Computed values

r²SCAN+rVV10 shifted to the HSE06 gap run on Cs2RbAs2Cl9 [P-3m1] finished: onset of direct absorption at 1 per μm = 3.19 eV, calculated onset above band gap = 0.03 eV, onset of direct absorption at 10 per μm = 3.46 eV, direct absorption at 589 nm = 0.00 per μm, efficiency of an ideal solar cell 0.5 μm thick by direct absorption = 2.8 %
r²SCAN with HSE06 band edges run on B-Ta2O5 [C2/c], As on Ta's site, in the growth that favours it most finished: formation energy with Fermi level in mid gap = 1.69 eV
HISS run on phi-In2Ag, -1.5% biaxial strain parallel to (110) finished: lowest optical phonon at the zone centre (negative if imaginary) = 52.32 cm⁻¹
r²SCAN with spin–orbit coupling run on C15H15FN2O3 [P-1, no. 2] finished: valence spin splitting = 0.00 meV, valence spin splitting coefficient α = 0.00 eV Å, conduction spin splitting = 0.00 meV, conduction spin splitting coefficient α = 0.00 eV Å
r2SCAN run on Ba2Pt3RuO12 [R-3m] (remark: has imaginary modes; without LO-TO splitting) finished: highest zone-center phonon frequency = 832 cm⁻¹
r2SCAN run on Ru4Hf3Ge [Pmmm, no. 47] finished: calculated band gap with spin-orbit coupling = 0.00 eV
B3PW91 run on FeCaTeO6 [P312, no. 149], ferromagnetic alignment finished: largest spin moment on one atom = 1.901 μB
r2SCAN run on PtPd4Fe3 [Pmma, no. 51] finished: plasma frequency = 4.53 eV, rms Fermi velocity = 5.14 ×10⁵ m/s, resistivity times mean free path = 15.5 ×10⁻¹⁶ Ω m², lowest plasma frequency = 4.13 eV, highest plasma frequency = 4.77 eV, resistivity times mean free path along best axis = 13.4 ×10⁻¹⁶ Ω m²
r2SCAN run on GaLi [Fd-3m, no. 227] finished: shear modulus = 44.0 GPa, Young's modulus = 103 GPa, Poisson ratio = 0.17, density = 4.33 g/cm³, hydrostatic bulk modulus = 51.1 GPa, universal anisotropy index = 0.83
PBEsol run on Pd2Cr [P21/m, no. 11], +1.2% biaxial strain parallel to (001) finished: longest distance from Pd to its first shell of neighbours = 2.768 Å, strain normal to the (001) plane = -1.375 %
r2SCAN run on Pt5Cr3 [Cmmm, no. 65] finished: elastic constant (C11) = 325 GPa, elastic constant (C12) = 168 GPa, elastic constant (C13) = 153 GPa, elastic constant (C22) = 332 GPa, elastic constant (C23) = 160 GPa, elastic constant (C33) = 309 GPa
r2SCAN run on GaZnCaSr [Amm2, no. 38] finished: states at the Fermi level = 0.76 per eV per atom